Computed values

Formula	Symmetry	Theory	Result	observed
AgMn2GeTe4	I-42m	r2SCAN+rVV10	energy above hull 72 meV/atom; cohesive energy 3.27 eV/atom; states at Fermi level 0.04 per eV per atom; unenhanced Sommerfeld coefficient 0.80 mJ/(mol K²); density 5.32 g/cm³; formation energy with spin-orbit coupling -0.243 eV/atom	-
Cr4AlSi	P4/mmm	r2SCAN meta-GGA	energy above hull 87 meV/atom; cohesive energy 3.80 eV/atom; states at Fermi level 0.43 per eV per atom; unenhanced Sommerfeld coefficient 6.12 mJ/(mol K²); density 5.80 g/cm³	-
Ce2UPu3P6 (cerium uranium plutonium phosphide)	C2/m, #12	r2SCAN meta-GGA	energy above hull 0.0 meV/atom; cohesive energy 5.19 eV/atom; states at Fermi level 0.99 per eV per atom; unenhanced Sommerfeld coefficient 28.0 mJ/(mol K²); density 8.25 g/cm³; formation energy with spin-orbit coupling -1.574 eV/atom	-
intermetallic TiAgIn2	P4/mmm, #123	r2SCAN meta-GGA	energy above hull 33 meV/atom; cohesive energy 3.25 eV/atom; states at Fermi level 0.33 per eV per atom; unenhanced Sommerfeld coefficient 3.12 mJ/(mol K²); density 8.22 g/cm³	-
MgRh2IrC (magnesium rhodium iridium carbide)	P4/mmm, #123	r2SCAN meta-GGA	energy above hull 55 meV/atom; cohesive energy 5.66 eV/atom; states at Fermi level 0.62 per eV per atom; unenhanced Sommerfeld coefficient 7.30 mJ/(mol K²); density 10.89 g/cm³; formation energy with spin-orbit coupling -0.185 eV/atom	-
intermetallic LaPd4CuGa2	R-3m, #166	r2SCAN meta-GGA	energy above hull 67 meV/atom; cohesive energy 4.39 eV/atom; states at Fermi level 0.40 per eV per atom; unenhanced Sommerfeld coefficient 7.52 mJ/(mol K²); density 9.23 g/cm³	-
Co2Sr2P2N	C2/m, #12	r2SCAN meta-GGA	energy above hull 98 meV/atom; cohesive energy 4.34 eV/atom; states at Fermi level 0.23 per eV per atom; unenhanced Sommerfeld coefficient 3.85 mJ/(mol K²); density 5.03 g/cm³	-
MnZrTiSe4	Cm	r2SCAN meta-GGA	energy above hull 7 meV/atom; cohesive energy 4.71 eV/atom; states at Fermi level 0.26 per eV per atom; unenhanced Sommerfeld coefficient 4.34 mJ/(mol K²); density 5.57 g/cm³	-
Ni2Ta11Se8	Pnnm	r2SCAN meta-GGA	energy above hull 8 meV/atom; cohesive energy 6.21 eV/atom; states at Fermi level 0.66 per eV per atom; unenhanced Sommerfeld coefficient 32.6 mJ/(mol K²); density 11.24 g/cm³; formation energy with spin-orbit coupling -0.642 eV/atom	-
La3Mg7Ga4	C2/m	r2SCAN meta-GGA	energy above hull 19 meV/atom; cohesive energy 2.92 eV/atom; states at Fermi level 0.41 per eV per atom; unenhanced Sommerfeld coefficient 13.7 mJ/(mol K²); density 4.30 g/cm³	-
Dy5S7 (dysprosium sulfide)	C2/m, #12	r2SCAN meta-GGA	energy above hull 0.0 meV/atom; states at Fermi level 0.11 per eV per atom; unenhanced Sommerfeld coefficient 3.1 mJ/(mol K²); density 6.32 g/cm³	density 6.35 g/cm³
intermetallic Mo3Rh6Pt	P21/m, #11	r2SCAN meta-GGA	energy above hull 46 meV/atom; cohesive energy 5.75 eV/atom; states at Fermi level 0.83 per eV per atom; unenhanced Sommerfeld coefficient 19.6 mJ/(mol K²); density 12.8 g/cm³; formation energy with spin-orbit coupling -0.230 eV/atom	-
intermetallic LaAu2	P6/mmm, #191	r2SCAN meta-GGA	energy above hull 0.0 meV/atom; cohesive energy 4.48 eV/atom; states at Fermi level 0.72 per eV per atom; unenhanced Sommerfeld coefficient 5.10 mJ/(mol K²); density 12.13 g/cm³; formation energy with spin-orbit coupling -0.901 eV/atom	-
Y3BiSe (yttrium bismuth selenide)	Pnma, #62	r2SCAN+rVV10	energy above hull 28 meV/atom; cohesive energy 4.92 eV/atom; states at Fermi level 0.48 per eV per atom; unenhanced Sommerfeld coefficient 5.70 mJ/(mol K²); density 6.73 g/cm³; formation energy with spin-orbit coupling -1.248 eV/atom	-
intermetallic MnRu5Al4	P4/mmm, #123	r2SCAN meta-GGA	energy above hull 25 meV/atom; cohesive energy 5.51 eV/atom; states at Fermi level 0.62 per eV per atom; unenhanced Sommerfeld coefficient 14.6 mJ/(mol K²); density 8.37 g/cm³	-
intermetallic Zr5Co2	C2/c, #15	r2SCAN meta-GGA	energy above hull 54 meV/atom; cohesive energy 5.54 eV/atom; states at Fermi level 0.78 per eV per atom; unenhanced Sommerfeld coefficient 12.88 mJ/(mol K²); density 6.90 g/cm³	-
Rh2LaAsP	P4/nmm, #129	r2SCAN meta-GGA	energy above hull 116 meV/atom; cohesive energy 5.34 eV/atom; states at Fermi level 0.55 per eV per atom; unenhanced Sommerfeld coefficient 6.50 mJ/(mol K²); density 8.43 g/cm³	-
YbB12 (ytterbium boride)	Fm-3m, #225	r2SCAN meta-GGA	energy above hull 33 meV/atom; cohesive energy 6.10 eV/atom; states at Fermi level 0.26 per eV per atom; unenhanced Sommerfeld coefficient 8.1 mJ/(mol K²); density 4.84 g/cm³; formation energy with spin-orbit coupling -0.238 eV/atom	Sommerfeld coefficient 63 mJ/(mol K²) (field-induced Kondo metal state at 55 T, interpolated in field, approximate; insulating at zero field, pulsed-field specific heat), density 4.825 g/cm³ (X-ray density)
SrNi2Sb2 (strontium nickel antimonide)	P4/nmm, #129	r2SCAN meta-GGA	energy above hull 6 meV/atom; cohesive energy 3.81 eV/atom; states at Fermi level 0.60 per eV per atom; unenhanced Sommerfeld coefficient 7.10 mJ/(mol K²); density 7.21 g/cm³; formation energy with spin-orbit coupling -0.568 eV/atom	-
MgNi3C (magnesium nickel carbide)	Pm-3m, #221	r2SCAN meta-GGA	energy above hull 53 meV/atom; cohesive energy 4.77 eV/atom; states at Fermi level 0.96 per eV per atom; unenhanced Sommerfeld coefficient 11.35 mJ/(mol K²); density 6.51 g/cm³	Sommerfeld coefficient 27.6 mJ/(mol K²) (cubic anti-perovskite)
intermetallic HfTiAgAu	P4mm, #99	r2SCAN meta-GGA	energy above hull 39 meV/atom; cohesive energy 4.64 eV/atom; states at Fermi level 0.55 per eV per atom; unenhanced Sommerfeld coefficient 5.16 mJ/(mol K²); density 12.14 g/cm³; formation energy with spin-orbit coupling -0.320 eV/atom	-
intermetallic AgZn3	Pmm2, #25	r2SCAN meta-GGA	energy above hull 8 meV/atom; cohesive energy 1.85 eV/atom; states at Fermi level 0.21 per eV per atom; unenhanced Sommerfeld coefficient 2.00 mJ/(mol K²); density 8.50 g/cm³	-
CaAuInGa	C2/m	r2SCAN meta-GGA	energy above hull 1 meV/atom; cohesive energy 3.32 eV/atom; states at Fermi level 0.28 per eV per atom; unenhanced Sommerfeld coefficient 2.64 mJ/(mol K²); density 8.11 g/cm³; formation energy with spin-orbit coupling -0.654 eV/atom	-
intermetallic Sc3Zr5	Cmmm, #65	r2SCAN meta-GGA	energy above hull 75 meV/atom; cohesive energy 5.01 eV/atom; states at Fermi level 1.47 per eV per atom; unenhanced Sommerfeld coefficient 27.76 mJ/(mol K²); density 5.19 g/cm³	-